Calculated properties

Fr<sub>2</sub>NbF<sub>6</sub> (C2/m) by r2SCAN shifted to the HSE06 gap -> theoretical onset–gap separation (E<sub>onset</sub> − E<sub>gap</sub>) 0.04 eV, direct absorption edge (α = 10 μm⁻¹) 8.05 eV, α at 589 nm (direct transitions only) 0.00 per μm, ideal solar cell efficiency η (thickness L = 0.5 μm, direct absorption) 2.1 %
KBaBi (P6<sub>3</sub>/mmc) by r2SCAN+rVV10 shifted to the HSE06 gap -> theoretical onset–gap separation (E<sub>onset</sub> − E<sub>gap</sub>) 0.79 eV, direct absorption edge (α = 10 μm⁻¹) 1.70 eV, α at 589 nm (direct transitions only) 20 per μm, ideal solar cell efficiency η (thickness L = 0.5 μm, direct absorption) 5.2 %